Simulation summary

PET-OMat-S (machine-learned potential) run on Sn2Ge2SSe3 [#65] finished: unit-cell volume = 394.7 Å³, number of formula units Z = 2, volume per atom = 24.67 Å³
rSCAN run on BaSrHf2O6 [R3m] (remark: doubtful) finished: unit-cell volume (hexagonal axes) = 422.4 Å³, number of atoms in the cell = 30
r²SCAN run on Pb2Sn2SeSTe2 [Pm] finished: unit-cell volume (8 atoms) = 244.4 Å³
B3LYP run on Tl-2212 (Tl2Ba2CaCu2O8) finished: unit-cell volume = 465.3 Å³, number of formula units Z = 2, volume per atom = 15.51 Å³
PET-OMat-S (machine-learned potential) run on SnGeSi6 [#38] finished: unit-cell volume = 359.7 Å³, number of formula units Z = 2
PET-OMat-S (machine-learned potential) run on Ca2MgPt2 [#71] finished: unit-cell volume (10 atoms) = 224.3 Å³
r²SCAN+rVV10 run on α-CdP2 finished: unit-cell volume (Z = 4) = 276.5 Å³
HSE06 run on YSn [#63] finished: unit-cell volume = 218.9 Å³, number of formula units Z = 4
r²SCAN run on Ta2Al3C4 [#194] finished: unit-cell volume = 200.5 Å³, number of formula units Z = 2
PBEsol run on InGa2PAs2 [#156] finished: unit-cell volume (6 atoms) = 141.5 Å³
r²SCAN run on Ga5Al3Sb6As2 [#8] finished: unit-cell volume = 877.4 Å³, number of formula units Z = 2, volume per atom = 27.42 Å³
N12 run on Sc2AlO [#194] finished: unit-cell volume (8 atoms) = 122.3 Å³, volume per atom = 15.29 Å³
OFR2 run on bct In finished: unit-cell volume (2 atoms) = 51.23 Å³
r²SCAN run on BaCa2Mg2In2 [#166] finished: unit-cell volume (hexagonal axes, 21 atoms) = 696.3 Å³
r²SCAN run on La5Si3N9 [Cmce] finished: unit-cell volume = 1957 Å³, number of formula units Z = 8, volume per atom = 14.39 Å³
r²SCAN+rVV10 run on Sc3RhO6 [#146] finished: unit-cell volume (hexagonal axes, Z = 3) = 339.6 Å³
r²SCAN run on Ba2ThHfO6 [C2/m] finished: unit-cell volume (Z = 4) = 656.4 Å³
r²SCAN+rVV10 run on CsGdZnTe2Se [Cmcm] finished: unit-cell volume = 798.2 Å³, number of formula units Z = 4
PET-OMAD-S (machine-learned potential) run on SrCaSb2N2 [#6] finished: unit-cell volume = 130.7 Å³, number of formula units Z = 1, volume per atom = 21.78 Å³
PET-OMat-S (machine-learned potential) run on Zr8Ir5RhCo2 [Cm] finished: unit-cell volume (32 atoms) = 577.4 Å³, volume per atom = 18.04 Å³
rev-vdW-DF2 run on rock-salt YN [#225] finished: unit-cell volume = 117.5 Å³, number of formula units Z = 4
PET-OMAD-S (machine-learned potential) run on Li2CuSb [#194] finished: unit-cell volume = 141.2 Å³, number of formula units Z = 2
PET-MAD-S 1.6 (machine-learned potential) run on In2Al4As5Sb [P3m1] finished: unit-cell volume = 309.5 Å³, number of atoms in the cell = 12
LAK run on KCuVN2 [#115] finished: unit-cell volume = 79.26 Å³, number of formula units Z = 1, volume per atom = 15.85 Å³